[r2SCAN+rVV10] SnVS3 (space group Pnma): average Sn vibrational frequency ωav = 88 1/cm, average V vibrational frequency ωav = 181 1/cm, average S vibrational frequency ωav = 236 1/cm
[r2SCAN+rVV10] Tl2CeP2S7 (space group P21/c): formation energy from the elements = -0.90 eV per atom
[r2SCAN+rVV10] (NH4)2Nd2(CO3)(C2O4)3·2H2O (space group P-1): C44 = 31.3 GPa, C55 = 17.9 GPa, C66 = 20.7 GPa, C14 = 5.0 GPa, C15 = -3.5 GPa, C16 = -5.2 GPa
[r2SCAN with HSE06 band edges] tetragonal Zn2SiO4 (space group No. 122), Al_Zn: trap level Et − Ev (+1/0) = 4.67 eV, trap depth Ec − Et (+1/0) = 0.06 eV